With r2SCAN meta-GGA, we obtain for Y₂AuZn in P4/mmm a formation energy of -0.66 eV per atom. Calculations on CuIrS2 in P21/m with HSE06 hybrid DFT yield a theoretical least direct gap of 2.16 eV, a theoretical band gap with spin-orbit coupling of 1.95 eV and a theoretical least direct gap with spin-orbit coupling of 2.16 eV. With r2SCAN meta-GGA, we obtain for the (100) surface plane of Pd₅Al₃ in Pbam (top layer Pd, then Al) an outer atoms move out from slab middle (Pd) of -0.18 Å. With MGGAC, we obtain for C₁₀H₆Cl₂N₂S₂ in P1̄ (under an applied pressure of 1 GPa) a mean electron effective mass of 1.04 electron masses. Calculations on SrPd2Al in P63/mmc with r2SCAN meta-GGA yield a shear modulus of 26.9 GPa, a Young's modulus of 70.5 GPa, a Poisson ratio of 0.31, a density of 6.18 g/cm³, a hydrostatic bulk modulus of 58.6 GPa and a universal anisotropy index of 0.40. With r2SCAN with spin–orbit coupling, we obtain for electrons in Rb3SiF7 in P4/mbm a Seebeck coefficient at 900 K (doping 1e+18 per cm³) of -546 μV/K, a Seebeck coefficient at 900 K (doping 1e+19 per cm³) of -349 μV/K and a Seebeck coefficient at 900 K (doping 1e+20 per cm³) of -166 μV/K. Calculations on NbW3Mo8 in Cmmm with r2SCAN meta-GGA yield a reflectance (450 nm) of 59 %, a reflectance (550 nm) of 58 %, a reflectance (633 nm) of 60 % and a reflectance (650 nm) of 61 %. Calculations on TlNi₃O₆ in C2/m with HSE06 hybrid DFT yield a theoretical least direct gap of 1.90 eV and a theoretical band gap with spin-orbit coupling of 1.72 eV. Calculations on Hg₂As₃Br in C2/c with r2SCAN+rVV10 yield a mean Bader basin volume (Hg) of 25.0 Å³, a mean Bader basin volume (As) of 23.3 Å³ and a mean Bader basin volume (Br) of 32.6 Å³. Calculations on ordered GaAs₀.₂Sb₀.₈ in I4̄m2 with DFT (PBEsol) yield a formation energy of -0.14 eV per atom. Calculations on Pd₃SnTe in Pmc2₁ with r2SCAN meta-GGA yield an interband ε2 (0.5 eV) of 50, an interband ε2 (0.75 eV) of 55, an interband ε2 (1 eV) of 43, an interband ε2 (1.25 eV) of 30, an interband ε2 (1.5 eV) of 25 and an interband ε2 (2 eV) of 18. Calculations on Ca₂AuGa₃ in Cm with r2SCAN+SOC yield a volume of 21.0 Å³ per atom. Calculations on a selenium vacancy (V_Se) in BaB₂Se₆ in Cmce (16g site at (0.21, 0.19, 0.59), under growth conditions most favorable to the defect) with r2SCAN with HSE06 band edges (remark: further charges may be stable) yield a formation energy with Fermi level at valence band top (charge +2) of 0.80 eV, a formation energy with Fermi level at valence band top (charge +1) of 0.77 eV and a formation energy with Fermi level at valence band top (charge 0) of 1.07 eV. Measurements on AlSb (F-43m) find a thermal conductivity of 0.56 W/(cm K). Calculations on AlSb in F-43m (temperature: 300) with r2SCAN meta-GGA yield a lattice thermal conductivity in its best direction at 300 K by the Boltzmann equation in r2SCAN of 61.50 W/(m K), a mean lattice thermal conductivity with one isotope of each element at 300 K by the Boltzmann equation in r2SCAN of 65.04 W/(m K), a share of the heat-carrying phonons' scattering that is by four-phonon collisions at 300 K by the Boltzmann equation in r2SCAN of 23.7 %, a free path beyond which half of the heat is carried at 300 K by the Boltzmann equation in r2SCAN of 343.2 nm, a lattice thermal conductivity along a at 300 K by the Boltzmann equation in r2SCAN of 61.50 W/(m K) and a lattice thermal conductivity along b at 300 K by the Boltzmann equation in r2SCAN of 61.50 W/(m K). Calculations on CsTmZnSe₃ in Cmcm with r2SCAN+rVV10 and r2SCAN yield an electron Frohlich coupling of 2.07, an electron polaron binding of 45 meV, an electron polaron mass of 0.89 m_e, a hole Frohlich coupling of 2.22, a hole polaron binding of 48 meV and a hole polaron mass of 1.1 m_e. With r2SCAN meta-GGA, we obtain for ZnS in P3m1 (remark: signs depend on the cell's orientation) a Pockels coefficient (r33) of 2.06 pm/V, a Pockels coefficient (r13) of -1.00 pm/V, a Pockels coefficient (r51) of -1.00 pm/V and a Pockels coefficient (r22) of 0.00 pm/V. Calculations on Ni₅InSe in P4/mmm with r2SCAN meta-GGA yield a states at the Fermi level of 0.62 per eV per atom. With r2SCAN meta-GGA, we obtain for Zr₃Sc₂Zn in P4/mmm a lowest optical phonon at the zone centre (negative if imaginary) of 70.34 cm⁻¹. Calculations on PuPt2Si2 in P4/nmm with r2SCAN meta-GGA yield a mean Bader charge (Pu) of 1.55 e, a mean Bader charge (Pt) of -1.69 e and a mean Bader charge (Si) of 0.91 e. With r2SCAN meta-GGA, we obtain for Al₂₂Cu₁₅Zr₆₃ glass (remark: a learned potential made the glass; not converged) a thermopower at 300 K of 1.2 μV/K. Calculations on Rh₂Ni₅Al₇ in P2/m with r2SCAN meta-GGA yield a lattice constant a of 6.545 Å, a lattice constant b of 2.886 Å and a lattice constant c of 9.132 Å. With DFT (PBEsol), we obtain for V₃W₂C₂N₃ in R3m a density of states within about 0.2 eV of the Fermi level of 0.631 states/eV per atom. With DFT-LDA, we obtain for Hf₂PSe₂ in R3̄m a volume of 20.5 Å³ per atom. With r2SCAN, against HSE06's band edges, we obtain for tellurium-site antimony (Sb_Te) in ordered Mg₀.₅Zn₀.₅Te in Pna2₁ a height of Sb's acceptor level above the valence-band top of 0.91 eV and a defect's deepest level, from the nearer band edge of 0.91 eV. Calculations on nitrogen-site phosphorus (P_N) in AgC₃N₂H₆S in P1̄ (2i, frac. coords. 0.24 0.68 0.69, atomic μ fixed by the host's decomposition phases) with r2SCAN+rVV10 with HSE06 band edges (remark: further charges may be stable) yield a formation energy with Fermi level in mid gap of 2.17 eV. Calculations on NbRe in Pm3̄m with r2SCAN meta-GGA yield a formation energy of -0.36 eV per atom. With r2SCAN with hybrid band edges, we obtain for the Tm₀.₇La₀.₃O₁.₅/GaN heterojunction (remark: a learned potential made the glass; this method failed a lab check: barrier for electrons; 4f levels left out) an electron barrier of 1.441 eV. Calculations on the (10-10) surface of MnHfSb2 in P-3m1 (6.9 Å film) with PBEsol+DMFT yield a largest lasting moment of a d shell in the paramagnet of 3.488 μB and a largest instantaneous moment of a d shell of 3.640 μB. Calculations on Pt₃AlNi₄ in Pmm2 with HSE06 hybrid DFT (remark: doubtful) yield a formation energy of -0.47 eV per atom. Calculations on SrMgAu2Al2 in P-3m1 with r2SCAN meta-GGA yield a permittivity at 633 nm (ε1) of -4.1 and a permittivity at 633 nm (ε2) of 21. With r2SCAN+rVV10, we obtain for ordered W₀.₅Mo₀.₅Te₁.₅Se₀.₅ in P6̄m2 (absolute temperature 600 K) a median speed (heat carriers along the worst direction) of 1.3 km/s and a median lifetime (heat carriers along the worst direction) of 76 ps. With r2SCAN+rVV10, we obtain for YInGeS4 in P21 an energy above hull of 113 meV/atom, a cohesive energy of 4.46 eV/atom and a density of 3.93 g/cm³.